Calculations on Pd7Cu2Zn2 in C2/m with r²SCAN yield an interband ε2 at 0.5 eV of 88, an interband ε2 at 0.75 eV of 51, an interband ε2 at 1 eV of 39, an interband ε2 at 1.25 eV of 31, an interband ε2 at 1.5 eV of 27 and an interband ε2 at 2 eV of 22. With r²SCAN+U+rVV10 shifted to the HSE06 gap, we obtain for the lead indium titanium bromide PbInTiBr₆ in P1 a refractive index n (λ → ∞) of 2.21, an optical permittivity ε_opt of 4.87, a RI at 589 nm of 2.36, a birefringence in the long-wavelength limit of 0.138, a birefringence at a wavelength of 589 nm of 0.205 and a threshold energy for direct absorption of 1 per micrometer of 2.33 eV. Calculations on the (1 1 1̄) face of barium platinum arsenide BaPt₄As₆ in C2/c (outermost layer a half layer of Ba, subsurface As, from the bulk band edges) with r²SCAN yield a CBM depth below vacuum of 3.75 eV. With HSE06+SOC, we obtain for n-type carriers in beta-MgSO₄ a Seebeck coefficient (1e+18 cm⁻³ doping, 300 K) of -405 μV K⁻¹, a Seebeck coefficient (1e+19 cm⁻³ doping, 300 K) of -214 μV K⁻¹ and a Seebeck coefficient (1e+20 cm⁻³ doping, 300 K) of -69 μV K⁻¹.